{"compound": "Ga6PAs2Sb3", "space_group": "P1", "method": "PBEsol", "remark": "doubtful: it relaxed to a cell whose proportions differ from the given one's by over 8%", "volume of the unit cell (Z = 1) [Å³]": 300.8}
{"compound": "Cu2ZrSe3", "space_group": "C2/m", "method": "r²SCAN+D3(BJ)", "volume of the conventional unit cell [Å³]": 494.5, "number of formula units Z": 4}
{"compound": "AgBi2KS4", "space_group": "Cmc2_1", "method": "r²SCAN+D3", "unit cell volume (32 atoms) [Å³]": 825.3}
{"compound": "N4Nb3O4Ta", "space_group": "Cm", "method": "vdW-DF-cx", "cell volume V [Å³]": 324.6, "number of atoms in the cell": 24}
{"compound": "F13H8K3Mg7NaRb3", "space_group": "Pmm2", "method": "r2SCAN", "volume of the conventional unit cell (Z = 1) [Å³]": 450.1}
{"compound": "Ag2F5Zn", "space_group": "Cc", "method": "r2SCAN", "unit cell volume [Å³]": 434.6, "number of formula units Z": 4}
{"compound": "KCu3O2", "space_group": "R-3m", "method": "WC", "unit-cell volume (hexagonal axes, Z = 3) [Å³]": 292.1}
{"compound": "CdHg2Te3", "space_group": "I-4m2", "method": "SOGGA", "unit cell volume (12 atoms) [Å³]": 408.3, "volume per atom [Å³]": 34.02}